First-principles data

r²SCAN predicts that LaHfPt intermetallic (No. 129) has a resistivity times mean free path along worst axis of 16.2 ×10⁻¹⁶ Ω m². r²SCAN predicts that Li4TaO5 (I4/m) has a resistivity times mean free path along worst axis of 158 ×10⁻¹⁶ Ω m² and a spin polarisation of current of -100 %. r2SCAN+rVV10 gives La6P2NSe3 (No. 12) a resistivity times mean free path along worst axis of 29.3 ×10⁻¹⁶ Ω m². r²SCAN gives Ti12PtIn3 (P4/mmm) a resistivity times mean free path along worst axis of 66.0 ×10⁻¹⁶ Ω m² and a spin polarisation of current of 61 %.